Calculated properties

compound & space group & theory & result \\
\hline
pyrite-type RuS2 & Pa-3 & DFT (r2SCAN) & unit cell volume (12 atoms) 178.7 Å³ \\
Cd₃MgSe₄ & R3m, #160 & DFT (PBEsol) & volume of the conventional unit cell (hexagonal axes) 663.0 Å³; number of atoms in the cell 24 \\
SnSi₄C₅ & P3m1, #156 & PET-OMAD-S (machine-learned potential) & cell volume V (10 atoms) 114.0 Å³ \\
tetragonal spinel LiZnNbO4 & P4322 & HSEsol & unit cell volume (28 atoms) 301.6 Å³; volume per atom 10.77 Å³ \\
ZrPt₈ & I4/mmm, #139 & DFT (r2SCAN) & unit-cell volume 283.0 Å³; number of atoms in the cell 18 \\
RbLiMgS₂ & I4̄m2, #119 & DFT (PBEsol) & unit cell volume (10 atoms) 227.3 Å³; volume per atom 22.73 Å³ \\
Cu2HfSe3 & C2/m & DFT (PBEsol) & cell volume 481.5 Å³; number of atoms in the cell 24 \\
MgScInSi & Pmmm & PET-OMat-S (machine-learned potential) & unit-cell volume 78.85 Å³; number of formula units Z 1 \\
Bi₂P₂Te₄I₃Br & Cm, #8 & PET-OMat-S+D3(BJ) (machine-learned potential) & cell volume V 788.0 Å³; number of atoms in the cell 24; volume per atom 32.83 Å³ \\
Ti₁₃In₃ & Amm2, #38 & DFT (r2SCAN) & unit-cell volume 584.0 Å³; number of atoms in the cell 32 \\
CrRhSe4 & C2/m & r2SCAN+rVV10 & volume of the conventional unit cell (Z = 2) 237.8 Å³ \\
WMoS₂Se₂ & C2/m, #12 & HSE06+D3 & unit cell volume (24 atoms) 463.8 Å³; volume per atom 19.32 Å³ \\